Calculated properties

Crystal; Symmetry; Method; Result
CuAl5O8; P4332; DFT (r2SCAN); "ρ 4.22 g/cm3; formation energy with respect to competing phases 109 meV/atom; cohesive energy 6.09 eV/atom"
As2 Ir2 Sr1; I4/mmm, #139; r2SCAN+rVV10; "ρ 10.38 g/cm3; formation energy with respect to competing phases 19 meV/atom; cohesive energy 5.34 eV/atom; D(EF) 0.40 per eV per atom"